First-principles data

With r2SCAN meta-GGA, we obtain for SiO2(amorphous)/HfO2(largely crystalline) with a layer of 50% Ca–50% Na mixed oxide (remark: a learned potential made the glass) a threshold voltage shift of -1.185 V, a thickness increment Δt of 1.787 angstrom and an energy difference ΔE per cation relative to the parent oxide crystal of -0.980 eV.